Calculated properties

Crystal	Symmetry	Method	Permittivity at 633 nm (ε1)	Permittivity at 633 nm (ε2)
Pt6PdMg2	P4_2/mnm	r2SCAN	-10	33